Calculated properties

Formula & Space group & Method & Highest longitudinal-optic (LO) polar mode frequency [cm^-1] \\
\hline
Fe2SiO4 & R-3 & r²SCAN+U and HSE06 & 959 \\